compound  space group  theory  result
F$_5$Rb$_2$Sb  Cmcm, orthorhombic  r2SCAN  Sb–F nearest-neighbor distance 1.96 Å; Rb–F nearest-neighbor distance 2.75 Å
Cl$_5$CuU  C2/c, monoclinic  r2SCAN+U  Cu–Cl nearest-neighbor distance 2.28 Å; U–Cl nearest-neighbor distance 2.61 Å
MnPd$_3$  Fm$\bar{3}$m, cubic  r2SCAN  Mn–Pd nearest-neighbor distance 2.70 Å; nearest-neighbour spacing d(Pd–Pd) 2.70 Å
AcCa$_3$O$_{12}$Ti$_4$  Pm, monoclinic  r2SCAN+U  Ti–O nearest-neighbor distance 1.93 Å; Ca–O nearest-neighbor distance 2.38 Å; Ac–O nearest-neighbor distance 2.51 Å
Ca$_2$S$_6$SrU  R3, rhombohedral  r2SCAN+rVV10  U–S nearest-neighbor distance 2.56 Å; Ca–S nearest-neighbor distance 2.75 Å; Sr–S nearest-neighbor distance 2.88 Å
KInGa2Br8  P-3  r2SCAN+rVV10  Ga–Br nearest-neighbor distance 2.33 Å; In–Br nearest-neighbor distance 3.26 Å; K–Br nearest-neighbor distance 3.83 Å
Au$_6$Cu$_3$Ga$_2$  P$\bar{1}$, triclinic  r2SCAN  Cu–Ga nearest-neighbor distance 2.57 Å; Au–Ga nearest-neighbor distance 2.61 Å
NbNiPt$_6$  Fmmm, orthorhombic  r2SCAN  nearest-neighbour spacing d(Pt–Pt) 2.70 Å; Nb–Pt nearest-neighbor distance 2.75 Å; Ni–Pt nearest-neighbor distance 2.75 Å
MgPdY  P$\bar{6}$2m, hexagonal  r2SCAN  Mg–Pd nearest-neighbor distance 2.72 Å; Y–Pd nearest-neighbor distance 3.03 Å
Na3NpV2Se6  C2/m  r2SCAN  V–Se nearest-neighbor distance 2.64 Å; Np–Se nearest-neighbor distance 2.82 Å; Na–Se nearest-neighbor distance 2.89 Å
BaO$_2$Pd  P4/mmm, tetragonal  r2SCAN  Pd–O nearest-neighbor distance 2.05 Å; Ba–O nearest-neighbor distance 2.79 Å
Cr$_4$IrW  F$\bar{4}$3m, cubic  r2SCAN  nearest-neighbour spacing d(Cr–Cr) 2.34 Å; W–Cr nearest-neighbor distance 2.77 Å; Cr–Ir nearest-neighbor distance 2.78 Å
Cs$_2$H$_2$O$_7$P$_2$  C2/c, monoclinic  r2SCAN  H–O nearest-neighbor distance 1.02 Å; P–O nearest-neighbor distance 1.49 Å; Cs–O nearest-neighbor distance 3.07 Å
Cu$_2$HfZn$_3$  P6/mmm, hexagonal  r2SCAN  nearest-neighbour spacing d(Zn–Zn) 2.46 Å; Cu–Zn nearest-neighbor distance 2.49 Å; Hf–Cu nearest-neighbor distance 2.84 Å
Sr2IrSi3  Fmmm  r2SCAN  Ir–Si nearest-neighbor distance 2.32 Å; Sr–Si nearest-neighbor distance 3.31 Å
AgBi$_3$Sr$_3$  C2/m, monoclinic  r2SCAN+rVV10  Ag–Bi nearest-neighbor distance 2.87 Å; nearest-neighbour spacing d(Bi–Bi) 3.21 Å; Sr–Bi nearest-neighbor distance 3.31 Å; Sr–Ag nearest-neighbor distance 3.32 Å
CuHfZn$_2$  Cmcm, orthorhombic  r2SCAN  Cu–Zn nearest-neighbor distance 2.42 Å; Hf–Cu nearest-neighbor distance 2.82 Å
Cs3Mo4O4(PO4)3  P1  r2SCAN+U  P–O nearest-neighbor distance 1.53 Å; Mo–O nearest-neighbor distance 1.97 Å; Cs–O nearest-neighbor distance 3.24 Å
Ca$_2$K$_2$O$_6$Po  C2/m, monoclinic  r2SCAN  Po–O nearest-neighbor distance 2.06 Å; Ca–O nearest-neighbor distance 2.35 Å; K–O nearest-neighbor distance 2.74 Å
Nb$_4$PdSe$_8$  P6$_3$/mmc, hexagonal  r2SCAN  Nb–Se nearest-neighbor distance 2.58 Å; Pd–Se nearest-neighbor distance 2.61 Å
La3YP4  Cmmm  r2SCAN+rVV10  Y–P nearest-neighbor distance 2.92 Å; La–P nearest-neighbor distance 2.98 Å
EuFe$_2$O$_5$Ra  I4/mmm, tetragonal  r2SCAN+U  Fe–O nearest-neighbor distance 1.91 Å; Eu–O nearest-neighbor distance 2.50 Å; Ra–O nearest-neighbor distance 2.82 Å
Ca2Ta2O7  Cmc21  r2SCAN  Ta–O nearest-neighbor distance 1.86 Å; Ca–O nearest-neighbor distance 2.32 Å
AgNpO2(SeO3)  P-1  r2SCAN+U  Se–O nearest-neighbor distance 1.68 Å; Np–O nearest-neighbor distance 1.85 Å; Ag–O nearest-neighbor distance 2.33 Å
Y8P3NSe3  R-3m  r2SCAN  Y–N nearest-neighbor distance 2.54 Å; Y–P nearest-neighbor distance 2.73 Å; Y–Se nearest-neighbor distance 2.89 Å
AgGa$_6$La  P4/mmm, tetragonal  r2SCAN  nearest-neighbour spacing d(Ga–Ga) 2.44 Å; Ag–Ga nearest-neighbor distance 2.64 Å; La–Ga nearest-neighbor distance 3.37 Å
ScZrRuZn  P4mm  r2SCAN  Zr–Ru nearest-neighbor distance 2.77 Å; Sc–Ru nearest-neighbor distance 2.84 Å; Sc–Zn nearest-neighbor distance 2.87 Å
6H-Ba$_3$Ir$_2$LiO$_9$  -  r2SCAN  Ir–O nearest-neighbor distance 1.89 Å; Li–O nearest-neighbor distance 2.11 Å; Ba–O nearest-neighbor distance 2.90 Å
Ag$_2$AuF$_6$  P2$_1$/c, monoclinic  r2SCAN  Au–F nearest-neighbor distance 1.94 Å; Ag–F nearest-neighbor distance 2.17 Å
Np$_3$O$_{12}$PbTl$_2$  C2/m, monoclinic  r2SCAN+U  Np–O nearest-neighbor distance 1.83 Å; Tl–O nearest-neighbor distance 2.64 Å; Pb–O nearest-neighbor distance 2.80 Å
IrPt$_2$Sn$_3$Y$_3$  P$\bar{6}$2m, hexagonal  r2SCAN  Ir–Sn nearest-neighbor distance 2.76 Å; Pt–Sn nearest-neighbor distance 2.83 Å; Y–Ir nearest-neighbor distance 3.02 Å
La$_3$NPSb  P2$_1$/m, monoclinic  r2SCAN+rVV10  La–N nearest-neighbor distance 2.24 Å; La–P nearest-neighbor distance 2.86 Å; La–Sb nearest-neighbor distance 3.23 Å